formula, space group, functional, remark, directionally averaged hole effective mass (harmonic mean) [m_0]
Ba2SrPbS4, P2/m, SCAN+rVV10, doubtful, 0.603
ZnHgBe2S4, R3m, r2SCAN meta-GGA, -, 0.678